* Ba2LaAuO6 in No. 225: DFT (r2SCAN) position of the highest-frequency peak in the oxygen NQR spectrum 2.55 MHz
* Cs2KCeBr6 in No. 225: r2SCAN+U position of the highest-frequency peak in the bromine NQR spectrum 13.5 MHz
* Sr2ZnFeO6 in No. 225: r2SCAN+U position of the highest-frequency peak in the oxygen NQR spectrum 1.90 MHz